Simulation summary

[GW (G0W0@r2SCAN)] Na2WO4 in Fd-3m, No. 227: calculated least direct gap = 7.87 eV, quasiparticle weight at valence top = 0.77, quasiparticle weight at conduction bottom = 0.86, calculated band gap with spin-orbit coupling = 7.85 eV, calculated least direct gap with spin-orbit coupling = 7.85 eV
[HSE06] diamond cubic Si in Fd-3m, Te on Si's site next to interstitial C (remark: the host may rearrange around Te_Si–C_i(+1)): net spin moment (charge +1) = 1 μB
[r2SCAN] Rh4CuGa3 in Pmmm: states at the Fermi level = 0.42 per eV per atom
[r2SCAN+rVV10] Rb4SiTe4 in P42/nmc, No. 137, at 300 kelvin: lattice thermal conductivity = 0.60 W/(m K), isotopically pure lattice thermal conductivity = 0.60 W/(m K), lattice thermal conductivity in 100 nm grains = 0.50 W/(m K), lattice thermal diffusivity = 0.63 mm²/s, isochoric heat capacity = 0.95 MJ/(m³ K), heat capacity weighted anharmonic linewidth percent of frequency = 4.1
[r2SCAN] Ag2ZnF4 in Pbam, No. 55: energy above hull = 0.0 meV/atom, cohesive energy = 3.31 eV/atom, density = 6.46 g/cm³
[r2SCAN+rVV10] Tl2PbAt4 in Cmmm, No. 65: mean Bader basin volume (Tl) = 33.3 Å³, mean Bader basin volume (Pb) = 28.9 Å³, mean Bader basin volume (At) = 55.5 Å³
[r2SCAN] ScMg2Pd5 in I4/mmm, No. 139: bulk modulus = 129 GPa
[r2SCAN] Rh5Be7 in Immm, No. 71: permittivity at 633 nm (ε1) = 1.8, permittivity at 633 nm (ε2) = 19
[r2SCAN] Y2Ag3AuAl4 in P-4m2, No. 115: absorption of a small sphere in water (400 to 700 nm) = 24 μm²/μm³, absorption of a small sphere in water (700 to 1350 nm) = 5.0 μm²/μm³
[r2SCAN+rVV10 with HSE06 band edges] Fd-3m LiZn(100) on F-43m InSb(100) (remark: this method failed a lab check: a barrier's change between two metals on one substrate): electron barrier = -0.04 eV, hole barrier = 0.13 eV
[r2SCAN+rVV10] BiIn2SnTe4 in P2/m, No. 10: resistivity times mean free path along worst axis = 25.5 ×10⁻¹⁶ Ω m²
[r2SCAN, with independent particles] Sc6Os6Ge3SiB2 in P-6, No. 174: film's extinction coefficient k at 365 nm = 2.72, film's refractive index n at 365 nm = 3.80
[HSE06] GaAlBi2(110) surface in I-42d, No. 122, 9.0 Å thick film: surface ionization energy = 4.43 eV
[r2SCAN] Pd4Cu3Sn in P4/mmm, No. 123: nearest neighbours (Pd–Cu) = 2.62 Å, nearest neighbours (Pd–Sn) = 2.67 Å
[r2SCAN with HSE06 band edges] a-Al2O3 with an Y3Ti metal gate (remark: a learned potential made the glass; doubtful): hole barrier = 4.97 eV
[r2SCAN] Mg4Rh in Pbam, No. 55: plasma frequency = 5.63 eV, rms Fermi velocity = 7.80 ×10⁵ m/s, resistivity times mean free path = 12.8 ×10⁻¹⁶ Ω m², lowest plasma frequency = 5.25 eV, highest plasma frequency = 5.86 eV, resistivity times mean free path along best axis = 11.8 ×10⁻¹⁶ Ω m²
[r2SCAN+rVV10] I4/mmm Na2HgO2(001) on R-3m NaTmS2(0001): work of separation = 0.58 J/m², shortest distance across = 2.16 Å, interface dipole = 0.40 eV
[r2SCAN] Li2AgBi in F-43m, No. 216: states at the Fermi level = 0.008 per eV per atom
[r2SCAN] B20 PtAl in P213, No. 198: states at the Fermi level per eV per atom of its element (Pt 5d) = 0.10, states at the Fermi level per eV per atom of its element (Al 3p) = 0.13
[r2SCAN] Cu4InGa in C2/m, No. 12: plasma frequency = 7.09 eV, rms Fermi velocity = 9.83 ×10⁵ m/s, resistivity times mean free path = 10.1 ×10⁻¹⁶ Ω m², lowest plasma frequency = 5.96 eV, highest plasma frequency = 7.62 eV, resistivity times mean free path along best axis = 9.01 ×10⁻¹⁶ Ω m²
[r2SCAN+rVV10] K6BrCl5 in C2/m, No. 12: mean Bader charge (K) = 0.85 e, mean Bader charge (Br) = -0.82 e, mean Bader charge (Cl) = -0.85 e
[r2SCAN+U and HSE06] SrVF6 in P-1, No. 2: static dielectric constant = 12.3
[r2SCAN with HSE06 band edges] Ca2SnO4 in Pbam, No. 55, Nd_Ca (remark: 4f levels left out): transition level above valence band (+1/0) = 4.46 eV, transition level below conduction band (+1/0) = 0.04 eV
[r2SCAN+U] YMn3(BO3)4 in R3, No. 146, at 300 kelvin: median free path (heat carriers) = 20 nm, median speed (heat carriers) = 3.4 km/s, median lifetime (heat carriers) = 5.5 ps
[r2SCAN+U] perovskite HoVO3: mean Bader charge (Ho) = 2.19 e, mean Bader charge (V) = 1.93 e, mean Bader charge (O) = -1.37 e
[r2SCAN] SrRhGa in P4/nmm, No. 129: interband ε2 (0.5 eV) = 14, interband ε2 (0.75 eV) = 33, interband ε2 (1 eV) = 60, interband ε2 (1.25 eV) = 32, interband ε2 (1.5 eV) = 21, interband ε2 (2 eV) = 14
[HSE06] NiRhF6 in R-3, -2.4% biaxial strain in the (0001) plane: magnetic moment = 0.38 μB/atom
[r2SCAN] La3Si2O8F in C2/c: rms displacement at 298 K (O, a) = 0.096 Å, rms displacement at 298 K (O, b) = 0.089 Å, rms displacement at 298 K (O, c) = 0.088 Å, rms displacement at 298 K (F, a) = 0.108 Å, rms displacement at 298 K (F, b) = 0.105 Å, rms displacement at 298 K (F, c) = 0.150 Å
[r2SCAN] Cs5BiMo4O16 in C2/c, No. 15: field gradient Vzz (Bi) = -22.1 ×10²¹ V/m², field gradient's asymmetry (Bi) = 0.30, quadrupole coupling size (Bi) = 225 MHz, highest NQR line (Bi) = 37.3 MHz
[r2SCAN+rVV10] Ba2Cu2Si in R-3m, No. 166: electrons outside the atoms per formula unit = 0.19
[r2SCAN] W3Al4 in I4/mmm, No. 139: states at the Fermi level per eV per atom of its element (W 5d) = 0.78, states at the Fermi level per eV per atom of its element (Al 3p) = 0.29
[LDA] BaLa2Co in R3m: density of states within about 0.4 eV of the Fermi level = 1.079 states/eV per atom